DFT results

| Compound | Space group | System | Theory | Maximum first-shell Zn–neighbour separation r_max [Å] |
|---|---|---|---|---|
| MgZn2 | C2/c | +1% (001) biaxial strain | DFT (r2SCAN) | 3.124 |